Valence-band holes in orthorhombic lithium metasilicate (Li2SiO3) [Cmc21] was studied in HSE06 + SOC, where its Seebeck coefficient at 900 K (doping 1e+18 per cm³) equals 831 μV/K, its Seebeck coefficient at 900 K (doping 1e+19 per cm³) equals 633 μV/K, its Seebeck coefficient at 900 K (doping 1e+20 per cm³) equals 435 μV/K and its Seebeck coefficient at 900 K (doping 1e+21 per cm³) equals 240 μV/K.
Within HSE06 + SOC, valence-band holes in monoclinic Zn2InAsO6 [C2/c] is found to have a Seebeck coefficient at 900 K (doping 1e+18 per cm³) of 880 μV/K, a Seebeck coefficient at 900 K (doping 1e+19 per cm³) of 682 μV/K, a Seebeck coefficient at 900 K (doping 1e+20 per cm³) of 484 μV/K and a Seebeck coefficient at 900 K (doping 1e+21 per cm³) of 289 μV/K.
CB electrons in hexagonal DyCuGe [P63mc] was studied in r2SCAN + SOC (remark: The undoped crystal's own electrons and holes change the coefficient by 10 μV/K or more up to 10²¹ per cm³ at 300 K, up to 10²¹ at 600 K and up to 10²¹ at 900 K, and the second set's often at heavier doping and lower temperature too. Those values hang on the overlap, and on giving electrons and holes the same relaxation time. r2SCAN can close a real gap. In the DFT code and without spin-orbit coupling, HSE06 gives these bands no gap), where its Seebeck coefficient at 900 K (doping 1e+18 per cm³) equals -29 μV/K, its Seebeck coefficient at 900 K (doping 1e+19 per cm³) equals -29 μV/K, its Seebeck coefficient at 900 K (doping 1e+20 per cm³) equals -31 μV/K and its Seebeck coefficient at 900 K (doping 1e+21 per cm³) equals -41 μV/K.
Within HSE06 + SOC, CB electrons in orthorhombic Sr2BN2F [Pnma] is found to have a Seebeck coefficient at 900 K (doping 1e+18 per cm³) of -542 μV/K, a Seebeck coefficient at 900 K (doping 1e+19 per cm³) of -345 μV/K and a Seebeck coefficient at 900 K (doping 1e+20 per cm³) of -167 μV/K.
Within HSE06 + SOC, CB electrons in orthorhombic lithium orthogermanate (Li4GeO4) [Cmcm] is found to have a Seebeck coefficient at 900 K (doping 1e+18 per cm³) of -565 μV/K, a Seebeck coefficient at 900 K (doping 1e+19 per cm³) of -368 μV/K and a Seebeck coefficient at 900 K (doping 1e+20 per cm³) of -182 μV/K.
CB electrons in monoclinic Sr2SnO2Se2 [C2/m] was studied in HSE06 + SOC, where its Seebeck coefficient at 900 K (doping 1e+18 per cm³) equals -720 μV/K, its Seebeck coefficient at 900 K (doping 1e+19 per cm³) equals -523 μV/K, its Seebeck coefficient at 900 K (doping 1e+20 per cm³) equals -332 μV/K and its Seebeck coefficient at 900 K (doping 1e+21 per cm³) equals -160 μV/K.
Valence-band holes in triclinic Na2UW2O10 [P-1] was studied in r2SCAN + SOC, where its Seebeck coefficient at 900 K (doping 1e+18 per cm³) equals 744 μV/K, its Seebeck coefficient at 900 K (doping 1e+19 per cm³) equals 546 μV/K, its Seebeck coefficient at 900 K (doping 1e+20 per cm³) equals 347 μV/K and its Seebeck coefficient at 900 K (doping 1e+21 per cm³) equals 147 μV/K.
Holes in beta-BiB3O6 [P21/c] was studied in HSE06 + SOC, where its Seebeck coefficient at 900 K (doping 1e+18 per cm³) equals 710 μV/K, its Seebeck coefficient at 900 K (doping 1e+19 per cm³) equals 512 μV/K, its Seebeck coefficient at 900 K (doping 1e+20 per cm³) equals 314 μV/K and its Seebeck coefficient at 900 K (doping 1e+21 per cm³) equals 121 μV/K.
Within r2SCAN + SOC, CB electrons in rhombohedral Ba2AuN [R-3m] (remark: The undoped crystal's own electrons and holes change the coefficient by 10 μV/K or more up to 10¹⁸ per cm³ at 600 K and up to 10¹⁹ at 900 K, and the second set's often at heavier doping and lower temperature too. Those values hang on the gap, and on giving electrons and holes the same relaxation time. r2SCAN usually makes a gap too narrow. HSE06 gives these bands a gap of 0.93 eV) is found to have a Seebeck coefficient at 900 K (doping 1e+18 per cm³) of -215 μV/K, a Seebeck coefficient at 900 K (doping 1e+19 per cm³) of -334 μV/K, a Seebeck coefficient at 900 K (doping 1e+20 per cm³) of -210 μV/K and a Seebeck coefficient at 900 K (doping 1e+21 per cm³) of -83 μV/K.
CB electrons in tetragonal CaBi2O6 [P42/mnm] was studied in r2SCAN + SOC (remark: The undoped crystal's own electrons and holes change the coefficient by 10 μV/K or more up to 10¹⁸ per cm³ at 300 K, up to 10¹⁹ at 600 K and up to 10¹⁹ at 900 K, and the second set's often at heavier doping and lower temperature too. Those values hang on the gap, and on giving electrons and holes the same relaxation time. r2SCAN usually makes a gap too narrow. HSE06 gives these bands a gap of 0.99 eV), where its Seebeck coefficient at 900 K (doping 1e+18 per cm³) equals -122 μV/K, its Seebeck coefficient at 900 K (doping 1e+19 per cm³) equals -126 μV/K and its Seebeck coefficient at 900 K (doping 1e+20 per cm³) equals -110 μV/K.
Within r2SCAN + SOC, valence-band holes in triclinic rubidium niobate (remark: The holes are so heavy that they may hop rather than move in bands, which the calculation assumes) is found to have a Seebeck coefficient at 900 K (doping 1e+18 per cm³) of 781 μV/K, a Seebeck coefficient at 900 K (doping 1e+19 per cm³) of 583 μV/K, a Seebeck coefficient at 900 K (doping 1e+20 per cm³) of 385 μV/K and a Seebeck coefficient at 900 K (doping 1e+21 per cm³) of 189 μV/K.
Valence-band holes in plumboselite (Pb3O2(SeO3)) was studied in r2SCAN + SOC, where its Seebeck coefficient at 900 K (doping 1e+18 per cm³) equals 757 μV/K, its Seebeck coefficient at 900 K (doping 1e+19 per cm³) equals 558 μV/K, its Seebeck coefficient at 900 K (doping 1e+20 per cm³) equals 361 μV/K and its Seebeck coefficient at 900 K (doping 1e+21 per cm³) equals 168 μV/K.
Valence-band holes in monoclinic Ba2Mg2Sb3 [C2/m] was studied in HSE06 + SOC, where its Seebeck coefficient at 900 K (doping 1e+18 per cm³) equals 150 μV/K, its Seebeck coefficient at 900 K (doping 1e+19 per cm³) equals 360 μV/K, its Seebeck coefficient at 900 K (doping 1e+20 per cm³) equals 195 μV/K and its Seebeck coefficient at 900 K (doping 1e+21 per cm³) equals 31 μV/K.
CB electrons in orthorhombic calcium borohydride borate (Ca3(BH4)3(BO3)) [Cmc21] was studied in r2SCAN + SOC, where its Seebeck coefficient at 900 K (doping 1e+18 per cm³) equals -638 μV/K, its Seebeck coefficient at 900 K (doping 1e+19 per cm³) equals -440 μV/K, its Seebeck coefficient at 900 K (doping 1e+20 per cm³) equals -248 μV/K and its Seebeck coefficient at 900 K (doping 1e+21 per cm³) equals -89 μV/K.
Within HSE06 + SOC, electrons in InSnSbSe [R3m] is found to have a Seebeck coefficient at 900 K (doping 1e+18 per cm³) of 19 μV/K, a Seebeck coefficient at 900 K (doping 1e+19 per cm³) of 13 μV/K and a Seebeck coefficient at 900 K (doping 1e+20 per cm³) of -41 μV/K.
CB electrons in rhombohedral KLaO2 [R-3m] was studied in HSE06 + SOC, where its Seebeck coefficient at 900 K (doping 1e+18 per cm³) equals -710 μV/K, its Seebeck coefficient at 900 K (doping 1e+19 per cm³) equals -511 μV/K, its Seebeck coefficient at 900 K (doping 1e+20 per cm³) equals -316 μV/K and its Seebeck coefficient at 900 K (doping 1e+21 per cm³) equals -141 μV/K.
Within HSE06 + SOC, CB electrons in orthorhombic CaInBr3 [Cmcm] is found to have a Seebeck coefficient at 900 K (doping 1e+18 per cm³) of -673 μV/K, a Seebeck coefficient at 900 K (doping 1e+19 per cm³) of -476 μV/K, a Seebeck coefficient at 900 K (doping 1e+20 per cm³) of -293 μV/K and a Seebeck coefficient at 900 K (doping 1e+21 per cm³) of -144 μV/K.
Within HSE06 + SOC, CB electrons in monoclinic NaAl(PO4)F [C2/c] is found to have a Seebeck coefficient at 900 K (doping 1e+18 per cm³) of -540 μV/K, a Seebeck coefficient at 900 K (doping 1e+19 per cm³) of -344 μV/K and a Seebeck coefficient at 900 K (doping 1e+20 per cm³) of -160 μV/K.
Within HSE06 + SOC, valence-band holes in tetragonal Zr2Pd2InSb [I-42d] is found to have a Seebeck coefficient at 900 K (doping 1e+18 per cm³) of -145 μV/K, a Seebeck coefficient at 900 K (doping 1e+19 per cm³) of 204 μV/K, a Seebeck coefficient at 900 K (doping 1e+20 per cm³) of 344 μV/K and a Seebeck coefficient at 900 K (doping 1e+21 per cm³) of 166 μV/K.
Within HSE06 + SOC, valence-band holes in orthorhombic BiAsS3 [Pnma] is found to have a Seebeck coefficient at 900 K (doping 1e+18 per cm³) of 710 μV/K, a Seebeck coefficient at 900 K (doping 1e+19 per cm³) of 540 μV/K, a Seebeck coefficient at 900 K (doping 1e+20 per cm³) of 343 μV/K and a Seebeck coefficient at 900 K (doping 1e+21 per cm³) of 150 μV/K.
Within HSE06 + SOC, valence-band holes in monoclinic HfZrSeS5 [Pm] is found to have a Seebeck coefficient at 900 K (doping 1e+18 per cm³) of 707 μV/K, a Seebeck coefficient at 900 K (doping 1e+19 per cm³) of 509 μV/K, a Seebeck coefficient at 900 K (doping 1e+20 per cm³) of 312 μV/K and a Seebeck coefficient at 900 K (doping 1e+21 per cm³) of 127 μV/K.
Valence-band holes in orthorhombic MgTe2O5 [Pbcn] was studied in r2SCAN + SOC, where its Seebeck coefficient at 900 K (doping 1e+18 per cm³) equals 612 μV/K, its Seebeck coefficient at 900 K (doping 1e+19 per cm³) equals 414 μV/K, its Seebeck coefficient at 900 K (doping 1e+20 per cm³) equals 223 μV/K and its Seebeck coefficient at 900 K (doping 1e+21 per cm³) equals 74 μV/K.
Valence-band holes in monoclinic Na4Ti5O12 [C2/m] was studied in HSE06 + SOC, where its Seebeck coefficient at 900 K (doping 1e+18 per cm³) equals 842 μV/K, its Seebeck coefficient at 900 K (doping 1e+19 per cm³) equals 644 μV/K, its Seebeck coefficient at 900 K (doping 1e+20 per cm³) equals 446 μV/K and its Seebeck coefficient at 900 K (doping 1e+21 per cm³) equals 254 μV/K.
CB electrons in tetragonal Cu2GaBS4 [I-4] was studied in HSE06 + SOC, where its Seebeck coefficient at 900 K (doping 1e+18 per cm³) equals -678 μV/K, its Seebeck coefficient at 900 K (doping 1e+19 per cm³) equals -481 μV/K, its Seebeck coefficient at 900 K (doping 1e+20 per cm³) equals -294 μV/K and its Seebeck coefficient at 900 K (doping 1e+21 per cm³) equals -141 μV/K.